copper(II) tantalate (C2/m) | r2SCAN meta-GGA | volume of the unit cell: 216.4 Å³ | number of atoms in the cell: 18
Ga2AlSbAs2 (I-4m2) | r2SCAN meta-GGA | unit cell volume: 297.2 Å³ | number of atoms in the cell: 12
HfK2Te3 (C2/m) | r²SCAN+rVV10 | volume of the conventional unit cell (Z = 4): 824.9 Å³
Al2HgZnSr (Cmcm) | HSE06 hybrid DFT | volume of the unit cell: 444.1 Å³ | number of atoms in the cell: 20
Sc2TeS (R3m) | HSE06 hybrid DFT | conventional cell volume (hexagonal axes): 249.8 Å³ | number of formula units Z: 3
PmMgAg2 (R-3m) | r2SCAN meta-GGA | cell volume (hexagonal axes): 265.1 Å³ | number of atoms in the cell: 12 | volume per atom: 22.09 Å³
CsCl-type IrTm | r2SCAN meta-GGA | unit cell volume (2 atoms): 37.80 Å³
Ti8Rb3Cs2O18 (Pm) | r2SCAN meta-GGA | cell volume (31 atoms): 449.8 Å³
cobaltous carbonate (R-3c) | DFT (PBEsol) | unit cell volume (hexagonal axes): 269.7 Å³ | number of atoms in the cell: 30
CsNiCl3 (P63/mmc) | MACE-MPA-0 (machine-learned potential) | volume of the conventional unit cell: 282.6 Å³ | number of atoms in the cell: 10
titanium(IV) selenide (P63/mmc) | r²SCAN+D3(BJ) | volume of the unit cell (6 atoms): 132.8 Å³
SnGa2Cd3O8 (Cm) | DFT (PBE) | cell volume V: 374.7 Å³ | number of formula units Z: 2